Calculated properties

Calculations on monoclinic La-Ir-Pt compound La4IrPt (space group C2/c) with r2SCAN meta-GGA yield a Drude plasma energy ħΩ_p of 2.78 eV, a root-mean-square Fermi velocity of 3.09 ×10⁵ m/s, a product of resistivity and mean free path of 21.0 ×10⁻¹⁶ Ω m², a smallest principal plasma frequency of 2.44 eV, a ħω_p (max) of 3.04 eV and a ρ × λ (best axis) of 17.3 ×10⁻¹⁶ Ω m².
Calculations on monoclinic GaAsO3 (space group Cm) with HSE06 hybrid DFT yield a calculated minimum direct energy gap of 5.33 eV and a calculated electronic band gap E_g with SOC included of 4.38 eV.
With r2SCAN shifted to the HSE06 gap, we obtain for trigonal strontium zinc ruthenium oxide Sr3ZnRu2O9 (space group P-3m1) an ordinary refractive index at 589 nm of 2.73 and a c-axis refractive index at 589 nm of 2.79.
With r2SCAN+U, we obtain for tetragonal strontium magnesium manganese oxide SrMg30MnO32 (space group P4/mmm) an electric field gradient V_zz at Sr of 0.39 ×10²¹ V/m², an EFG asymmetry parameter η at the Sr site of 0.00, an absolute value of eQV_zz/h at the strontium nucleus of 2.86 MHz, a highest NQR transition frequency for Sr of 0.477 MHz, an electric field gradient V_zz at Mn of 1.35 ×10²¹ V/m² and an EFG asymmetry parameter η at the Mn site of 0.00.
With r2SCAN+rVV10, we obtain for monoclinic AgCrO3F (space group C2/m) an energy above the hull (EAH) of 31 meV per atom, a crystal binding energy relative to isolated atoms of 4.29 eV atom⁻¹ and a calculated density of 4.58 g/cm3.
With r2SCAN meta-GGA, we obtain for tetragonal cerium sulfide Ce2S5 (space group P4_2/nmc) a d_NN(S–S) of 2.38 Å and a shortest Ce–S bond length of 2.82 Å.
With r2SCAN meta-GGA, we obtain for tetragonal strontium zinc aluminum germanide Sr2Zn3AlGe4 (space group P-4m2) a σ_abs/V for a small spherical nanoparticle in water at λ = 400–700 nm of 11 μm²/μm³ and a σ_abs/V for a small spherical nanoparticle in water at λ = 700–1350 nm of 6.1 μm²/μm³.
With r2SCAN meta-GGA, we obtain for monoclinic barium tin oxide Ba4Sn2O(001) surface (space group P2_1/m) (Ba termination above Ba and SnO) a vacuum work function of 2.06 eV.